Computed values

Compound  Space group  Case  Functional  Remark  Result
cesium tetraazidopalladate(II)  P21/c  cesium vacancy  r²SCAN with HSE06 band edges  further charges may be stable  transition level above valence band (0/-1) 1.10 eV; transition level below conduction band (0/-1) 1.90 eV
intermetallic BaMgPdSn2  P4/nmm  -  DFT-r2SCAN  -  mean Bader charge (Ba) 1.25 e; mean Bader charge (Mg) 1.40 e; mean Bader charge (Pd) -0.88 e; mean Bader charge (Sn) -0.88 e